GaSi$_{5}$ in Cmc2$_{1}$ by r²SCAN => magnetic moment per formula unit 0.00 μB
Nb$_{2}$ScO$_{6}$ in P2$_{1}$/c by r²SCAN => magnetic moment per formula unit 0.94 μB
Pb2HfRuO6 in Fm-3m by GGA-PBE (remark: another spin order may be lower) => magnetic moment per formula unit 2.0 μB
AuCuSe in C2/c by r2SCAN+rVV10 => magnetic moment per formula unit 0.00 μB
wolframite-type scandium tantalate in P2/c by HSE06+D3 => magnetic moment per formula unit 0.00 μB
ScHTe in P6$_{3}$/mmc by r²SCAN => magnetic moment per formula unit 0.00 μB
MnLi$_{2}$Br$_{4}$ in Cmmm by r2SCAN+U+rVV10 => magnetic moment per formula unit 0.00 μB
Na3Mn2O5 in C2/m by r2SCAN+U => magnetic moment per formula unit 0.00 μB
La6Cu6O17 in P312 by r²SCAN => magnetic moment per formula unit 0.00 μB
Cu$_{3}$Fe$_{2}$Ge in P6$_{3}$/mmc by r²SCAN (remark: another spin order may be lower) => magnetic moment per formula unit 5.62 μB
AuPdTbGe in Pna2$_{1}$ by GGA-PBE (remark: 4f moments left out) => magnetic moment per formula unit 0.00 μB
WK$_{2}$F$_{7}$ in C222$_{1}$ by r2SCAN+U (remark: the magnetic order is undecided) => magnetic moment per formula unit 1.0 μB